{"compound": "LaMnNP", "space_group": "P4/nmm", "system": "+3% isotropic strain within the (001) plane", "method": "DFT-r2SCAN", "remark": "doubtful", "orbital contribution to the magnetic moment of the most magnetic element [Bohr magnetons]": 0.009, "energy relative to the unstrained structure [meV atom⁻¹]": 25.91, "average of the two in-plane principal stresses (tension taken as positive) [GPa]": 8.680}
{"compound": "MnFe2Al3", "space_group": "P4/mmm", "method": "DFT-PBEsol", "orbital contribution to the magnetic moment of the most magnetic element [Bohr magnetons]": 0.042, "Hill-averaged Poisson ratio": 0.260, "polycrystalline P-wave velocity [km/s]": 7.319, "polycrystalline shear wave velocity [km/s]": 4.167, "Debye temperature (elastic) [K]": 604.7}